First-principles data

FeCSi (space group C2/m)
functional: DFT (PBEsol)
remark: not the ground state
net moment: 0.43 μB per formula unit

La2MoO6 (space group I-42m)
functional: HSE06 hybrid DFT
net magnetic moment: 0.00 μB/formula unit

CoNi6Pd (space group P4/mmm)
functional: r2SCAN meta-GGA
magnetic moment per formula unit: 6.75 μB

SrSc2ThO6 (space group Pmc21)
functional: r2SCAN meta-GGA
magnetic moment per formula unit: 0.00 μB